Q: What does r²SCAN give for TmMgGa in No. 189?
A: The cell volume V is 194.3 Å³ and the number of atoms in the cell is 9.

Task: estimate the r²SCAN result for MoIrCu2Al2 in No. 42.
Answer: cell volume V (Z = 4) 331.5 Å³